r²SCAN run on Rh3Zn5 (I4/mmm) finished: conventional cell volume (Z = 2) = 213.9 Å³
DFT-LDA run on VSe2 (P4_2/mnm, tetragonal) finished: conventional cell volume = 118.3 Å³, number of atoms in the cell = 6
GGA-PBEsol run on ZnCu2SnTe3Se (Cm, monoclinic) finished: conventional cell volume = 425.1 Å³, number of atoms in the cell = 16
r²SCAN run on GdNi2B2 (C2/c, monoclinic) finished: conventional cell volume = 244.0 Å³, number of formula units Z = 4
GGA-PBEsol run on MoNi (P21/m) finished: conventional cell volume (Z = 2) = 50.82 Å³
GGA-PBE run on Dy9Fe2P4 (P4/mbm) finished: conventional cell volume = 660.0 Å³, number of formula units Z = 2
rev-vdW-DF2 run on Na2AgAsS4 (I-4, tetragonal) finished: conventional cell volume (16 atoms) = 366.9 Å³
MS-B86bl run on Ti5WZn2 (I4/mmm) finished: conventional cell volume = 256.6 Å³, number of formula units Z = 2, volume per atom = 16.04 Å³
r²SCAN run on SnS (P6_3/mmc, hexagonal) finished: conventional cell volume = 99.59 Å³, number of atoms in the cell = 4
r²SCAN run on La3NAs2 (Immm, orthorhombic) finished: conventional cell volume = 310.6 Å³, number of formula units Z = 2
r2SCAN-L run on BaCa3Ir2Ag2N2 (Fmmm, orthorhombic) finished: conventional cell volume = 840.2 Å³, number of atoms in the cell = 40
DFT-LDA run on KPbTlBr6 (P312, trigonal) finished: conventional cell volume (Z = 1) = 309.4 Å³
GGA-PBE run on Sc4YAlN6 (C2/m, monoclinic) finished: conventional cell volume = 279.0 Å³, number of atoms in the cell = 24
MACE-MPA-0 (machine-learned potential) run on Ba2PSbTe6 (Fm-3m, cubic) finished: conventional cell volume = 1457 Å³, number of formula units Z = 4
r²SCAN run on Mn3As (Cmcm, orthorhombic) finished: conventional cell volume = 244.5 Å³, number of formula units Z = 4
r2SCAN+rVV10 run on Gd3Si6N11 (P4bm, tetragonal) finished: conventional cell volume = 477.2 Å³, number of formula units Z = 2
GGA-PBEsol run on RbZnSb (P-6m2, hexagonal) finished: conventional cell volume (Z = 1) = 98.57 Å³
PET-MAD-S 1.6+D3(BJ) (machine-learned potential) run on WMoS4 (P-6m2, hexagonal) finished: conventional cell volume = 107.4 Å³, number of formula units Z = 1
r2SCAN+rVV10 run on CaGd2Po4 (P2/m) finished: conventional cell volume = 258.5 Å³, number of formula units Z = 1
optB88-vdW run on CaTl (R-3m, rhombohedral) finished: conventional cell volume (hexagonal axes, Z = 3) = 175.6 Å³
EAM (force field) run on ordered W0.8Mo0.2 (R-3m, rhombohedral) finished: conventional cell volume (hexagonal axes) = 238.3 Å³, number of atoms in the cell = 15
GGA-PBEsol run on rock-salt ZrC (Fm-3m) finished: conventional cell volume (8 atoms) = 101.9 Å³
GGA-PBEsol run on AgCd2AlS4 (Aem2) finished: conventional cell volume = 727.2 Å³, number of formula units Z = 4, volume per atom = 22.72 Å³
vdW-DF-cx run on BaSrPt (R-3m, rhombohedral) finished: conventional cell volume (hexagonal axes) = 612.7 Å³, number of atoms in the cell = 18